Simulation summary

MACE-MPA-0 (machine-learned potential) run on AgAu2CoIn2 (P3m1) finished: volume of the unit cell = 107.2 Å³, number of formula units Z = 1
r2SCAN+D4 run on C2N2SBr2 (P21/m) finished: volume of the unit cell = 303.8 Å³, number of formula units Z = 2